First-principles data

The point defect Pb_Al (next to 5 Al, 4 Ni and 4 Pt) in Rh-Pt-Ni-Al compound RhPtNiAl3 in P4mm, tetragonal (1/12 substitution) was studied in HSE06, where its density of states within about 0.4 eV of the Fermi level equals 0.249 states/eV per atom.
Within r²SCAN+rVV10, TiMo8 in I4/mmm is found to have a density of states within about 0.4 eV of the Fermi level of 0.538 states/eV per atom.
Al2Ga4N3AsP2 in R3, rhombohedral (ε_biax = +0.8% in the (0001) plane) was studied in PBEsol, where its density of states within about 0.4 eV of the Fermi level equals 0.087 states/eV per atom, its energy relative to the unstrained cell equals 1.388 meV/atom and its mean in-plane stress, positive in tension equals 1.809 GPa.
Within v2-sregTM, the point defect Al_B in W2B (tungsten boride) in I4/mcm, tetragonal (1/8 substitution) is found to have a density of states within about 0.4 eV of the Fermi level of 0.542 states/eV per atom.
ordered Mg0.5Zn0.5Pd in P4/mmm, tetragonal (ordering with P4/mmm symmetry, 67% of pairs unlike) was studied in r2SCAN (remark: doubtful: the k-mesh, or the interpolation on it, may be too coarse), where its density of states within about 0.4 eV of the Fermi level equals 0.265 states/eV per atom and its energy relative to the Fm-3m order equals -7.819 meV/atom.
The point defect Co_Ni (site 5 of 5) in Mn-Fe-Ni compound MnFeNi6 in P4/mmm, tetragonal (8.33% Co doping) was studied in WC, where its density of states within about 0.4 eV of the Fermi level equals 0.921 states/eV per atom, its spin polarisation near the Fermi level equals -13.71 %, its net spin moment of the cell equals 19.88 μB and its largest spin moment on one atom equals 3.047 μB.
Within r2SCAN, the point defect V_N (q = 0) (next to 3 Al and 1 Ga) in Al2GaN2As in P1, triclinic (24 atoms/cell) is found to have a density of states within about 0.4 eV of the Fermi level of 0.125 states/eV per atom.
Within HSE06, Co substituting for Cr in CrTi2MoN4 in P3m1 (1 in 4) is found to have a density of states within about 0.4 eV of the Fermi level of 0.259 states/eV per atom, a spin polarisation near the Fermi level of 2.27 %, a net spin moment of the cell of 8.229 μB and a largest spin moment on one atom of 2.277 μB.
Within r2SCAN, the point defect P_Cu (q = 0) in Zr4CuP (zirconium copper phosphide) in P4/mcc, tetragonal (24 atoms/cell) is found to have a density of states within about 0.4 eV of the Fermi level of 0.775 states/eV per atom.
the V-Pd-Ag-Au compound V4Pd4AgAu3 in C2, monoclinic (+1% biaxial strain in (001), no Poisson relaxation) was studied in PBEsol (remark: doubtful), where its density of states within about 0.4 eV of the Fermi level equals 0.823 states/eV per atom, its largest spin moment on one atom equals 0.981 μB, its energy relative to the unstrained cell equals 3.475 meV/atom and its mean in-plane stress, positive in tension equals 3.773 GPa.
Co substituting for Al in Ti2AlN in P63/mmc (1 in 8) was studied in HISS, where its density of states within about 0.4 eV of the Fermi level equals 0.297 states/eV per atom.
ordered Ta0.5Nb0.5N in Fmmm, orthorhombic was studied in MS0, where its density of states within about 0.4 eV of the Fermi level equals 0.649 states/eV per atom.
orthorhombic FeB4 was studied in PBEsol, where its density of states within about 0.4 eV of the Fermi level equals 0.356 states/eV per atom, its shear modulus (Hill average) equals 196.7 GPa, its Young's modulus (Hill average) equals 481.8 GPa, its Poisson's ratio (Hill average) equals 0.225, its longitudinal speed of sound in a polycrystal equals 10.89 km/s and its transverse speed of sound in a polycrystal equals 6.485 km/s.
Ti3C2Ge in P63/mmc (+1.6% biaxial strain in the (0001) plane) was studied in r²SCAN+SOC, where its density of states within about 0.4 eV of the Fermi level equals 0.320 states/eV per atom, its energy relative to the unstrained cell equals 7.955 meV/atom and its mean in-plane stress, positive in tension equals 6.383 GPa.
Within r²SCAN+SOC, the point defect V_Sc (q = 0) (next to 7 Ir, 1 Pt and 6 Sc) in Sc-Ir-Pt compound Sc6Ir5Pt in Cmmm, orthorhombic (36 atoms/cell) is found to have a density of states within about 0.4 eV of the Fermi level of 0.310 states/eV per atom.
Within HSE06, the Sc-Hf-Al compound Sc3HfAl8 in P3m1, trigonal is found to have a density of states within about 0.4 eV of the Fermi level of 0.407 states/eV per atom.
Within PBEsol, the Y-Nb-Ir compound Y2NbIr3 in P63/mmc, hexagonal is found to have a density of states within about 0.4 eV of the Fermi level of 0.682 states/eV per atom.
Ni3ZnC (nickel zinc carbide) in Pm-3m, cubic was studied in HISS, where its density of states within about 0.4 eV of the Fermi level equals 0.500 states/eV per atom.
Within r²SCAN+SOC, the point defect Pb_Ti (site 1 of 4) in VTi4C2N3 in R3m, rhombohedral (1/16 substitution) is found to have a density of states within about 0.4 eV of the Fermi level of 0.398 states/eV per atom.
the Zr-Zn-In-Sn compound Zr6Zn4InSn in I4/mmm, tetragonal was studied in PBEsol, where its density of states within about 0.4 eV of the Fermi level equals 0.742 states/eV per atom, its shear modulus (Hill average) equals 49.15 GPa, its Young's modulus (Hill average) equals 128.3 GPa, its highest zone-centre vibration of the computed cell equals 234.7 cm⁻¹, its energy of mixing from Zr3Zn2In and Zr3Zn2Sn in the P4/mmm structure equals -8.594 meV/atom and its Poisson's ratio (Hill average) equals 0.305.
AlGa3N2Sb2 in Cmm2, orthorhombic was studied in r²SCAN-L, where its density of states within about 0.4 eV of the Fermi level equals 0.243 states/eV per atom.
The point defect V_Zn (q = 0) (site 1 of 5) in Sr-Zn-In compound Sr2Zn7In in P-4m2, tetragonal (30 atoms/cell) was studied in r²SCAN+D4, where its density of states within about 0.4 eV of the Fermi level equals 0.458 states/eV per atom.
TaVSi4 in P4/mmm (1 + 1 superlattice) was studied in r2SCAN, where its density of states within about 0.4 eV of the Fermi level equals 0.325 states/eV per atom.
ZrCrV4C2 (zirconium chromium vanadium carbide) in Amm2, orthorhombic (m/n superlattice, m = 1, n = 1) was studied in WC, where its density of states within about 0.4 eV of the Fermi level equals 0.752 states/eV per atom.